Task: estimate the r2SCAN+rVV10 result for HfMg4N4 in Pnnm.
Answer: cell volume 220.1 Å³ and number of atoms in the cell 18

Task: estimate the PBEsol result for W2Al in I4/mcm.
Answer: cell volume 181.4 Å³, number of formula units Z 4 and volume per atom 15.11 Å³

Q: What does PBEsol give for YAlF6 in P4/mmm?
A: The cell volume is 128.2 Å³, the number of formula units Z is 1 and the volume per atom is 16.03 Å³.

Q: What does r2SCAN0 give for cubic F2Sr?
A: The cell volume (12 atoms) is 191.9 Å³ and the volume per atom is 15.99 Å³.

Task: estimate the r2SCAN+rVV10 result for As24Cd11Mo in P2.
Answer: cell volume 891.0 Å³, number of formula units Z 1 and volume per atom 24.75 Å³

Task: estimate the MACE-MPA-0 (machine-learned potential) result for PdPtSi4 in Fdd2.
Answer: cell volume 778.0 Å³ and number of formula units Z 8

Task: estimate the LDA result for Cl6TeTl2 in Fm-3m.
Answer: cell volume 915.0 Å³ and number of formula units Z 4

Task: estimate the r²SCAN result for MoN8Ta7 in P-62m.
Answer: cell volume 541.9 Å³, number of atoms in the cell 48 and volume per atom 11.29 Å³

Q: What does r2SCAN+rVV10 give for ErI6Li3 in C2?
A: The cell volume is 650.4 Å³ and the number of formula units Z is 2.

Task: estimate the r²SCAN result for zincblende BeSe.
Answer: cell volume (Z = 4) 138.2 Å³ and volume per atom 17.27 Å³

Q: What does rVV10 give for HfMoS3Te in P3m1?
A: The cell volume (Z = 1) is 131.7 Å³ and the volume per atom is 21.94 Å³.

Q: What does LAK give for NbO4Sc in P-4m2?
A: The cell volume (Z = 1) is 65.29 Å³.

Task: estimate the r2SCAN+rVV10 result for AgCu2AsTe4 in I-4.
Answer: cell volume (16 atoms) 442.2 Å³

Q: What does PET-OMat-S (machine-learned potential) give for ordered GaAs0.5Sb0.5 in P3m1?
A: The cell volume (4 atoms) is 107.7 Å³ and the volume per atom is 26.93 Å³.

Q: What does PBE+D3(BJ) give for PtS2 in P-3m1?
A: The cell volume is 51.85 Å³, the number of atoms in the cell is 3 and the volume per atom is 17.28 Å³.

Task: estimate the PBE+D4+SOC result for Te-I.
Answer: cell volume (3 atoms) 96.30 Å³

Q: What does GFN1-xTB (tight binding) give for CGe3PbSi3 in Pmm2?
A: The cell volume is 171.1 Å³ and the number of atoms in the cell is 8.

Q: What does optB88-vdW give for F6LiRb2Rh in Fm-3m?
A: The cell volume (Z = 4) is 563.6 Å³.

Task: estimate the r2SCAN+rVV10 result for SSeSi in Ima2.
Answer: cell volume 317.3 Å³, number of formula units Z 4 and volume per atom 26.44 Å³

Task: estimate the r2SCAN+rVV10 result for BeMn2Ni in P4mm.
Answer: cell volume (12 atoms) 132.6 Å³ and volume per atom 11.05 Å³

Task: estimate the PBEsol result for Ga4C3 in R-3m.
Answer: cell volume (hexagonal axes, 21 atoms) 257.3 Å³

Task: estimate the PBEsol result for ZrTa4W3C8 in R3m.
Answer: cell volume (hexagonal axes) 522.7 Å³, number of formula units Z 3 and volume per atom 10.89 Å³

Q: What does MACE-MPA-0 (machine-learned potential) give for BaBi2O5Sr in Pnma?
A: The cell volume (36 atoms) is 789.0 Å³ and the volume per atom is 21.92 Å³.

Task: estimate the GFN1-xTB (tight binding) result for BiSe in P21/c (remark: doubtful: it relaxed to a cell whose proportions differ from the given one's by over 8%).
Answer: cell volume 232.0 Å³ and number of formula units Z 4